Simulation summary

Compound & Space group & Method & Bulk modulus in the Reuss approximation at T = 300 K from the r2SCAN meta-GGA [GPa] \\
\hline
AlBe$_2$Ir$_5$Hf$_2$ & P4/mbm & r²SCAN, Reuss's bound at 300 K & 236.7 \\
ZnNi$_3$ & Pm$\bar{3}$m & r²SCAN, Reuss's bound at 300 K & 181.9 \\
Al$_2$MnPu & Cmcm & r²SCAN, Reuss's bound at 300 K & 55.9 \\